Simulation summary

When HfZr2NiSi4 [Pm] is calculated with MACE-MPA-0 (machine-learned potential), the unit cell volume (8 atoms) is 130.5 Å³. We ran r²SCAN on MgTi2N3 [Fddd] and found that its cell volume (Z = 16) is 920.6 Å³ and its volume per atom is 9.590 Å³. We ran optB88-vdW on cryolite (sodium hexafluoroaluminate) and found that its unit cell volume is 235.8 Å³, its number of formula units Z is 2 and its volume per atom is 11.79 Å³. We ran r2SCAN+rVV10 on AlSiCN [Pmn2_1] and found that its unit cell volume (Z = 2) is 82.88 Å³. We ran PET-OMat-S+D3(BJ) (machine-learned potential) on CaAgSI [R-3m] and found that its unit cell volume (hexagonal axes) is 636.1 Å³ and its number of formula units Z is 6. We ran r²SCAN on Ga4AlAs5 [I-4] and found that its conventional cell volume is 455.4 Å³ and its number of atoms in the cell is 20. We ran PBEsol on Co2BeSi [Fm-3m] and found that its unit cell volume (Z = 4) is 149.3 Å³. When Mg2Cd2S3Te [P3m1] is calculated with r²SCAN, the unit cell volume is 210.7 Å³ and the number of formula units Z is 1. We ran r²SCAN on LaPdZnGa2 [F222] and found that its unit cell volume is 392.2 Å³ and its number of formula units Z is 4. When Zr2TiS2Se4 [P3m1] is calculated with r2SCAN+D3(BJ), the unit-cell volume (Z = 1) is 210.6 Å³. When Rh2VSn [Fm-3m] is calculated with PBE, the unit cell volume (Z = 4) is 250.9 Å³ and the volume per atom is 15.68 Å³. When 3R β-CuCNS is calculated with PBEsol, the volume of the conventional unit cell (hexagonal axes) is 199.2 Å³, the number of atoms in the cell is 12 and the volume per atom is 16.60 Å³. We ran PBEsol on A15 Nb3Ga and found that its unit cell volume is 134.2 Å³ and its number of formula units Z is 2. We ran r²SCAN on Co4GaGe3 [R3] and found that its unit cell volume (hexagonal axes, 24 atoms) is 294.0 Å³. We ran RPBE on SnCO4 [Cc] (remark: doubtful: it relaxed to a cell whose proportions differ from the given one's by over 8%) and found that its unit cell volume is 324.8 Å³, its number of formula units Z is 4 and its volume per atom is 13.53 Å³. When Cs2NaInCl4 [P2/m] is calculated with r²SCAN, the conventional cell volume is 276.2 Å³ and the number of formula units Z is 1. We ran r²SCAN on PbAl2S4 [I422] and found that its unit-cell volume (14 atoms) is 325.9 Å³ and its volume per atom is 23.28 Å³. We ran r²SCAN on ZnSiAsP [Cc] and found that its volume of the conventional unit cell (16 atoms) is 322.1 Å³ and its volume per atom is 20.13 Å³. When LuIr2BeB [I4mm] is calculated with r²SCAN, the cell volume V is 138.2 Å³ and the number of atoms in the cell is 10. When Pb4Cd2S3Se3 [C2/m] is calculated with HSE06, the volume of the conventional unit cell is 622.9 Å³ and the number of formula units Z is 2. When CdI2-type magnesium chloride is calculated with r2SCAN+rVV10, the conventional cell volume is 66.24 Å³ and the number of atoms in the cell is 3. We ran HSE12 on Nb2Pt [I4/mcm] and found that its volume of the unit cell is 209.5 Å³, its number of atoms in the cell is 12 and its volume per atom is 17.46 Å³. When Gd2In [P6_3/mmc] is calculated with r2SCAN+rVV10, the volume of the conventional unit cell is 170.1 Å³ and the number of formula units Z is 2. We ran PET-MAD-S 1.6 (machine-learned potential) on dizirconium silicide [I4/mmm] and found that its cell volume V is 237.2 Å³ and its number of atoms in the cell is 12. We ran optPBE-vdW on inverse Heusler Fe2CoSi [F-43m] and found that its conventional cell volume (Z = 4) is 177.4 Å³. When Ta2VRh5 [Pbam] is calculated with r²SCAN, the unit cell volume (16 atoms) is 233.8 Å³. We ran r²SCAN on hexagonal Mn5Si3 [P63/mcm] and found that its volume of the conventional unit cell (Z = 2) is 202.4 Å³. When Cu3Au-type TaIr3 is calculated with PET-MAD-S 1.6 (machine-learned potential), the cell volume (Z = 1) is 59.47 Å³. We ran PBE on Mg2PCl [P3m1] and found that its unit cell volume is 88.07 Å³ and its number of formula units Z is 1. We ran PBE+U on Ag2CoInF7 [Imma] and found that its unit cell volume is 664.0 Å³, its number of formula units Z is 4 and its volume per atom is 15.09 Å³. When Li3Cl2I [I4/mmm] is calculated with MACE-MPA-0 (machine-learned potential), the cell volume V (Z = 2) is 254.4 Å³. When YPt2B2C [I4/mmm] is calculated with r²SCAN, the unit cell volume is 154.1 Å³, the number of atoms in the cell is 12 and the volume per atom is 12.85 Å³.